PET-OMat-S (machine-learned potential) predicts that CaPdRhGe₂ (I-4m2, tetragonal) has a minimum optical phonon frequency ω_min at the Γ point (imaginary modes negative) of 113.8 cm⁻¹.
DFT-PBEsol gives In₂AlNAs₂ (P3m1, trigonal) a minimum optical phonon frequency ω_min at the Γ point (imaginary modes negative) of 45.16 cm⁻¹.
CHGNet 0.3.0 (machine-learned potential) gives ordered Ga₀.₂₅In₀.₇₅As (P-3m1, trigonal) a minimum optical phonon frequency ω_min at the Γ point (imaginary modes negative) of -66.18 cm⁻¹.
DFT-PBEsol predicts that VRh₄ (I4/m, tetragonal) has a minimum optical phonon frequency ω_min at the Γ point (imaginary modes negative) of 154.4 cm⁻¹.
PET-OMat-S (machine-learned potential) predicts that MoNiCu₂ (P4mm, tetragonal) has a minimum optical phonon frequency ω_min at the Γ point (imaginary modes negative) of 130.0 cm⁻¹.
Stillinger-Weber (force field) gives ordered CdS₀.₂₅Te₀.₇₅ (Pmm2, orthorhombic) a minimum optical phonon frequency ω_min at the Γ point (imaginary modes negative) of 58.51 cm⁻¹.
MACE-MPA-0 (machine-learned potential) gives PtGe₂ (Fm-3m, cubic) (same cell size and shape as PtSn₂) a minimum optical phonon frequency ω_min at the Γ point (imaginary modes negative) of 76.64 cm⁻¹.
DFT (LDA) predicts that Y₃GaN (Pm-3m, cubic) has a minimum optical phonon frequency ω_min at the Γ point (imaginary modes negative) of 110.5 cm⁻¹.
DFT-HSE06 gives VNb2 (Cmmm) a minimum optical phonon frequency ω_min at the Γ point (imaginary modes negative) of 106.5 cm⁻¹.
DFT-r2SCAN predicts that ordered Si₀.₅Ge₀.₅O₂ (P1, triclinic) has a minimum optical phonon frequency ω_min at the Γ point (imaginary modes negative) of 64.99 cm⁻¹, a ⟨ε∞⟩ of 2.640 and a static refractive index n(0) averaged over directions of 1.625.
PET-OMAD-S (machine-learned potential) gives Sc₂Zn (I4/mmm, tetragonal) a minimum optical phonon frequency ω_min at the Γ point (imaginary modes negative) of 174.1 cm⁻¹.
DFT-PBEsol predicts that PbCd2ZnSe4 (Pm) (-1.2% biaxial strain in the (001) plane) has a minimum optical phonon frequency ω_min at the Γ point (imaginary modes negative) of 18.18 cm⁻¹.
DFT-r2SCAN predicts that Hg4SSeTe2 (I-42m) (-1.2% uniaxial strain along [110]) has a minimum optical phonon frequency ω_min at the Γ point (imaginary modes negative) of 11.14 cm⁻¹.
MACE-MPA-0 (machine-learned potential) gives Sr₃PtO₄ (I4/mmm, tetragonal) a minimum optical phonon frequency ω_min at the Γ point (imaginary modes negative) of -54.02 cm⁻¹.
BEEF-vdW predicts that ScTiW4 (F-43m) has a minimum optical phonon frequency ω_min at the Γ point (imaginary modes negative) of 118.6 cm⁻¹.
DFT-r2SCAN predicts that rhombohedral Ca₃SiO₅ (R3m, rhombohedral) has a minimum optical phonon frequency ω_min at the Γ point (imaginary modes negative) of 68.11 cm⁻¹, a ⟨ε∞⟩ of 3.037, a static refractive index n(0) averaged over directions of 1.743 and a ne − no of 0.002. In experiments on it, the refractive index is 1.716 (hexagonal, at 589 nm, along c) and the size of the birefringence is 0.006 (hatrurite, at 589 nm, approximate value, natural mineral).